First-principles data

crystal	space group	system	functional	remark	result
Sr3ZnPtO6	R-3c, No. 167	neutral Sr monovacancy, Sr-rich growth conditions	r²SCAN	-	unrelaxed formation energy 8.81 eV; change of net moment 0.0 μB
MnFe8	I4/mmm, No. 139	neutral Mn monovacancy, Mn-rich growth conditions	r²SCAN	-	unrelaxed formation energy 2.01 eV; change of net moment 6.2 μB
ordered W0.5Mo0.5Se2	P-6m2, No. 187	neutral Mo monovacancy, Mo-rich growth conditions	r2SCAN+rVV10	-	unrelaxed formation energy 6.28 eV; change of net moment 4 μB
berlinite-type boron orthophosphate	-	neutral P monovacancy, P-rich growth conditions	r²SCAN	-	unrelaxed formation energy 16.36 eV; change of net moment 1 μB
Sr2Ir3O8	C2/m, No. 12	neutral Ir monovacancy, 4h site at (0, 0.25, 0.5), Ir-rich conditions	r²SCAN	-	unrelaxed formation energy 5.36 eV; change of net moment 1.2 μB
strontium metagermanate (SrGeO3)	P-1, No. 2	neutral Sr monovacancy, 2i, frac. coords. 0.42 0.84 0.99, μ_Sr at the Sr-rich limit	r²SCAN	-	unrelaxed formation energy 11.68 eV; change of net moment 2 μB
SrAg2V4O12	P4/nbm	neutral Ag vacancy, Ag-rich	r²SCAN	-	unrelaxed formation energy 1.76 eV; change of net moment 1 μB
eta-Mn3N2	I4/mmm	neutral N vacancy, N-rich	r²SCAN	-	unrelaxed formation energy 1.75 eV; change of net moment 0.2 μB
TlPd2Se3	P-3m1, No. 164	neutral Pd monovacancy, lattice site 3e, (x, y, z) = (0.5, 0, 0), at the Pd-rich chemical potential	r²SCAN	-	unrelaxed formation energy 2.45 eV; change of net moment 0.0 μB
FeNiP	P-62m	neutral Fe vacancy, Fe-rich	r²SCAN	-	unrelaxed formation energy 0.19 eV; change of net moment 2.4 μB
LaNiP	P6_3/mmc, No. 194	neutral Ni monovacancy, Ni-rich growth conditions	r²SCAN	-	unrelaxed formation energy 0.85 eV; change of net moment 0.0 μB
Ba5Ta2O9(O2)	C2/c, No. 15	neutral Ba monovacancy, Wyckoff site 8f, x = 0.01, y = 0.16, z = 0.48, Ba-rich chemical potential	r²SCAN	-	unrelaxed formation energy 8.04 eV
rock-salt ScBi	Fm-3m	neutral Bi vacancy, Bi-rich	r2SCAN+rVV10	-	unrelaxed formation energy 3.24 eV; change of net moment 0.0 μB
ZrIr3B4	P63/m	neutral Ir vacancy, Ir-rich	r²SCAN	-	unrelaxed formation energy 3.62 eV; change of net moment 0.0 μB
wolframite-type GaTaO4	P2/c	neutral O vacancy, site 4g at 0.27 0.39 0.42, O-rich	r²SCAN	-	unrelaxed formation energy 6.25 eV; change of net moment 0.0 μB
VNi3Al2	P4/mmm, No. 123	neutral Al monovacancy, Al-rich growth conditions	r²SCAN	-	unrelaxed formation energy 2.80 eV; change of net moment 0.2 μB
chromium diphosphide (CrP2)	C2/m, No. 12	neutral Cr monovacancy, Cr-rich growth conditions	r²SCAN	-	unrelaxed formation energy 3.63 eV; change of net moment 0.0 μB
chalcopyrite copper aluminum telluride	-	neutral Te monovacancy, Te-rich growth conditions	r2SCAN+rVV10	-	unrelaxed formation energy 4.29 eV; change of net moment 0.0 μB
CaMg2N2	P-3m1	neutral N vacancy, N-rich	r²SCAN	-	unrelaxed formation energy 5.08 eV; change of net moment 1 μB
YCoGe	Pnma, No. 62	neutral Y monovacancy, Y-rich growth conditions	r²SCAN	-	unrelaxed formation energy 3.76 eV; change of net moment 0.6 μB
SrY2Si3O10	P2_1/m, No. 11	neutral Sr monovacancy, Sr-rich growth conditions	r²SCAN	-	unrelaxed formation energy 11.81 eV; change of net moment 2 μB
ReB2-type ruthenium diboride	-	neutral B monovacancy, B-rich growth conditions	r²SCAN	-	unrelaxed formation energy 0.75 eV; change of net moment 0.0 μB
half-Heusler ScNiSb	-	neutral Sb monovacancy, Sb-rich growth conditions	r²SCAN	ends as Ni on Sb's site beside a vacancy of Ni	unrelaxed formation energy 5.58 eV; change of net moment 1 μB
ordered Ba0.5Ca0.5Ga2O4	Imm2, No. 44	neutral Ga monovacancy, Ga-rich growth conditions	r²SCAN	-	unrelaxed formation energy 10.19 eV; change of net moment 1 μB
HfPtSi	Pnma, No. 62	neutral Pt monovacancy, Pt-rich growth conditions	r²SCAN	-	unrelaxed formation energy 3.28 eV; change of net moment 0.0 μB
C12H8CdN8S2	P-1, No. 2	neutral N monovacancy, 2i, frac. coords. 0.19 0.25 0.61, μ_N at the N-rich limit	r2SCAN+rVV10	-	unrelaxed formation energy 8.38 eV; change of net moment 1 μB
orthorhombic Sr2Ge	Pnma	neutral Sr vacancy, site 4c at 0.02 0.25 0.17, Sr-rich	r²SCAN	-	unrelaxed formation energy 3.17 eV; change of net moment 0.0 μB
SRO327 (Sr3Ru2O7)	Ccce, No. 68	neutral O monovacancy, 16i, frac. coords. 0.21 0.15 0.04, μ_O at the O-rich limit	r²SCAN	-	unrelaxed formation energy 4.33 eV; change of net moment 0.0 μB
ordered Mg0.4Hg0.2Zn0.4Se	I-4m2, No. 119	neutral Mg monovacancy, Mg-rich growth conditions	r2SCAN+rVV10	-	unrelaxed formation energy 5.51 eV; change of net moment 0.0 μB